Simulation summary

calcium lanthanum telluride (CaLa2Te4) (I-42d) was studied in r2SCAN+rVV10 and r2SCAN (remark: signs depend on the cell's orientation), where its piezoelectric coefficient e14 equals -0.25 C m⁻² and its piezoelectric coefficient e36 equals -0.31 C m⁻².